Formula & Space group & Method & Result \\
\hline
LuFeNO & P4/mmm, #123 & HSEsol & shear modulus (Hill average) 98.10 GPa; Young's modulus (Hill average) 250.0 GPa; elastic constant C11 295.7 GPa; elastic constant C12 88.51 GPa; elastic constant C13 113.5 GPa; elastic constant C33 493.8 GPa \\
Ti3Mo2C2N3 & R3m, #160 & PET-OMat-S (machine-learned potential) & shear modulus (Hill average) 133.5 GPa; Young's modulus (Hill average) 343.8 GPa; elastic constant C11 443.6 GPa; elastic constant C12 165.7 GPa; elastic constant C13 200.6 GPa; elastic constant C33 405.1 GPa \\
Ta8V & I4/mmm, #139 & PET-OMat-S (machine-learned potential) & shear modulus (Hill average) 35.21 GPa; Young's modulus (Hill average) 99.35 GPa; elastic constant C11 232.6 GPa; elastic constant C12 163.2 GPa; elastic constant C13 162.0 GPa; elastic constant C33 234.0 GPa \\
MnNi7 & Fm-3m, #225 & MEAM (force field) & shear modulus (Hill average) 81.37 GPa; Young's modulus (Hill average) 212.5 GPa; elastic constant C11 250.2 GPa; elastic constant C12 148.2 GPa; elastic constant C44 111.3 GPa; Poisson's ratio (Hill average) 0.306 \\
ZrNb3Al2C2 & P3m1 & GGA-PBEsol & shear modulus (Hill average) 114.6 GPa; Young's modulus (Hill average) 281.0 GPa; elastic constant C11 316.0 GPa; elastic constant C12 91.92 GPa; elastic constant C13 108.9 GPa; elastic constant C33 286.8 GPa \\
TaNbAl & I4mm, #107 & PET-OMat-S (machine-learned potential) & shear modulus (Hill average) 63.15 GPa; Young's modulus (Hill average) 166.9 GPa; elastic constant C11 212.1 GPa; elastic constant C12 162.5 GPa; elastic constant C13 100.2 GPa; elastic constant C33 256.1 GPa \\
Hf4Fe3Zn & P4/mmm, #123 & GGA-PBEsol & shear modulus (Hill average) 70.99 GPa; Young's modulus (Hill average) 186.4 GPa; elastic constant C11 281.8 GPa; elastic constant C12 114.4 GPa; elastic constant C13 114.7 GPa; elastic constant C33 243.8 GPa \\
LaErNi4Ga2 & P-6m2, #187 & PET-OMat-S (machine-learned potential) & shear modulus (Hill average) 36.80 GPa; Young's modulus (Hill average) 96.87 GPa; elastic constant C11 178.3 GPa; elastic constant C12 82.34 GPa; elastic constant C13 47.71 GPa; elastic constant C33 112.5 GPa \\
NbTi2Ru & P4/mmm, #123 & PET-OMat-S (machine-learned potential) & shear modulus (Hill average) 58.49 GPa; Young's modulus (Hill average) 156.6 GPa; elastic constant C11 257.9 GPa; elastic constant C12 139.2 GPa; elastic constant C13 117.1 GPa; elastic constant C33 206.5 GPa \\
K2ThBr6 & P-31m, #162 & HSE06+D3(BJ) & shear modulus (Hill average) 3.98 GPa; Young's modulus (Hill average) 10.63 GPa; elastic constant C11 21.41 GPa; elastic constant C12 9.60 GPa; elastic constant C13 5.27 GPa; elastic constant C33 16.41 GPa \\
CaAuCd3 & I4mm, #107 & PET-OMat-S (machine-learned potential) & shear modulus (Hill average) 9.03 GPa; Young's modulus (Hill average) 25.40 GPa; elastic constant C11 43.96 GPa; elastic constant C12 43.32 GPa; elastic constant C13 39.39 GPa; elastic constant C33 97.54 GPa \\
AgAlGeS4 & I-4, #82 & PET-OMAD-S+D3(BJ) (machine-learned potential) & shear modulus (Hill average) 20.44 GPa; Young's modulus (Hill average) 53.19 GPa; elastic constant C11 62.13 GPa; elastic constant C12 27.40 GPa; elastic constant C13 40.16 GPa; elastic constant C33 66.43 GPa \\
NaYOsH6 & F-43m, #216 & PET-MAD-S 1.6 (machine-learned potential) & shear modulus (Hill average) 42.07 GPa; Young's modulus (Hill average) 104.7 GPa; elastic constant C11 129.2 GPa; elastic constant C12 37.85 GPa; elastic constant C44 39.81 GPa; Poisson's ratio (Hill average) 0.244 \\
Ca2AgAuAs2 & P-6m2, #187 & MACE-MPA-0 (machine-learned potential) & shear modulus (Hill average) 26.83 GPa; Young's modulus (Hill average) 69.33 GPa; elastic constant C11 123.0 GPa; elastic constant C12 61.45 GPa; elastic constant C13 32.22 GPa; elastic constant C33 56.45 GPa \\
SrMgPO4F & C2/c, #15 & SevenNet-0+D3(BJ) (machine-learned potential) & shear modulus (Hill average) 43.08 GPa; Young's modulus (Hill average) 112.0 GPa; Poisson's ratio (Hill average) 0.299; longitudinal speed of sound in a polycrystal 6.288 km/s; transverse speed of sound in a polycrystal 3.365 km/s; elastic Debye temperature 484.4 K \\
LaLi4In & Cmmm, #65 & PET-OMAD-S (machine-learned potential) & shear modulus (Hill average) 8.57 GPa; Young's modulus (Hill average) 23.02 GPa; Poisson's ratio (Hill average) 0.343; longitudinal speed of sound in a polycrystal 3.191 km/s; transverse speed of sound in a polycrystal 1.561 km/s; elastic Debye temperature 185.9 K \\